Calculated properties

* monoclinic CaPd₂Sn₃ (space group C2/m, No. 12): r2SCAN meta-GGA energy above hull 81 meV/atom, cohesive energy 3.90 eV/atom, states at Fermi level 0.32 per eV per atom, unenhanced Sommerfeld coefficient 4.50 mJ/(mol K²), density 7.42 g/cm³, formation energy with spin-orbit coupling -0.548 eV/atom
* cubic MgNi₂Al (space group Fm-3m, No. 225): r2SCAN meta-GGA energy above hull 33 meV/atom, cohesive energy 4.05 eV/atom, states at Fermi level 0.54 per eV per atom, unenhanced Sommerfeld coefficient 5.04 mJ/(mol K²), density 5.58 g/cm³
* orthorhombic RhCu₅Zn₆ (space group Cmmm, No. 65): r2SCAN meta-GGA energy above hull 28 meV/atom, cohesive energy 2.98 eV/atom, states at Fermi level 0.31 per eV per atom, unenhanced Sommerfeld coefficient 8.8 mJ/(mol K²), density 8.90 g/cm³
* Ta3Al5 (space group Cmmm): r2SCAN meta-GGA energy above hull 82 meV/atom, cohesive energy 5.49 eV/atom, states at Fermi level 0.40 per eV per atom, unenhanced Sommerfeld coefficient 7.60 mJ/(mol K²), density 8.70 g/cm³, formation energy with spin-orbit coupling -0.267 eV/atom
* orthorhombic BaCuZn₂ (space group Cmcm, No. 63): r2SCAN meta-GGA energy above hull 0.0 meV/atom, cohesive energy 2.41 eV/atom, states at Fermi level 0.42 per eV per atom, unenhanced Sommerfeld coefficient 3.96 mJ/(mol K²), density 6.07 g/cm³
* orthorhombic Ca₆PdAg₂ (space group Immm, No. 71): r2SCAN meta-GGA energy above hull 87 meV/atom, cohesive energy 2.74 eV/atom, states at Fermi level 0.62 per eV per atom, unenhanced Sommerfeld coefficient 13.23 mJ/(mol K²), density 3.46 g/cm³
* orthorhombic SrInGa (space group Imm2, No. 44): r2SCAN meta-GGA energy above hull 56 meV/atom, cohesive energy 2.90 eV/atom, states at Fermi level 0.21 per eV per atom, unenhanced Sommerfeld coefficient 1.50 mJ/(mol K²), density 5.64 g/cm³
* orthorhombic InCr₂V₂Te₈ (space group Imm2, No. 44): r2SCAN+rVV10 energy above hull 39 meV/atom, cohesive energy 3.54 eV/atom, states at Fermi level 0.18 per eV per atom, unenhanced Sommerfeld coefficient 5.6 mJ/(mol K²), density 6.17 g/cm³, formation energy with spin-orbit coupling -0.459 eV/atom
* tetragonal SrIr₂GaSi (space group P4/nmm, No. 129): r2SCAN meta-GGA energy above hull 4 meV/atom, cohesive energy 5.54 eV/atom, states at Fermi level 0.34 per eV per atom, unenhanced Sommerfeld coefficient 3.95 mJ/(mol K²), density 10.48 g/cm³, formation energy with spin-orbit coupling -0.804 eV/atom
* monoclinic Ca₃Rh₂As₄ (space group C2/m, No. 12): r2SCAN meta-GGA energy above hull 87 meV/atom, cohesive energy 4.15 eV/atom, states at Fermi level 0.34 per eV per atom, unenhanced Sommerfeld coefficient 7.29 mJ/(mol K²), density 5.55 g/cm³
* cubic Ba₂InTcO₆ (space group Fm-3m, No. 225): r2SCAN meta-GGA energy above hull 0.0 meV/atom, cohesive energy 5.35 eV/atom, states at Fermi level 0.53 per eV per atom, unenhanced Sommerfeld coefficient 12.4 mJ/(mol K²), density 6.95 g/cm³
* hexagonal BaAlGe (space group P6₃/mmc, No. 194): r2SCAN meta-GGA energy above hull 0.0 meV/atom, cohesive energy 3.74 eV/atom, states at Fermi level 0.46 per eV per atom, unenhanced Sommerfeld coefficient 3.27 mJ/(mol K²), density 4.61 g/cm³
* cubic TaCr₄Al (space group F-43m, No. 216): r2SCAN meta-GGA energy above hull 192 meV/atom, cohesive energy 4.18 eV/atom, states at Fermi level 0.41 per eV per atom, unenhanced Sommerfeld coefficient 5.82 mJ/(mol K²), density 8.81 g/cm³, formation energy with spin-orbit coupling 0.068 eV/atom
* pyrite-type rhodium disulphide (RhS2): r2SCAN meta-GGA energy above hull 91 meV/atom, cohesive energy 4.26 eV/atom, states at Fermi level 0.55 per eV per atom, unenhanced Sommerfeld coefficient 3.90 mJ/(mol K²), density 5.87 g/cm³
* Nd2NiGa12 (space group P4/nbm): r2SCAN meta-GGA energy above hull 0.0 meV/atom, states at Fermi level 0.23 per eV per atom, unenhanced Sommerfeld coefficient 8.2 mJ/(mol K²), density 7.11 g/cm³
* tetragonal MnPd₁₄Bi (space group P4/mmm, No. 123): r2SCAN meta-GGA energy above hull 21 meV/atom, cohesive energy 4.09 eV/atom, states at Fermi level 1.04 per eV per atom, unenhanced Sommerfeld coefficient 39.2 mJ/(mol K²), density 11.78 g/cm³, formation energy with spin-orbit coupling -0.139 eV/atom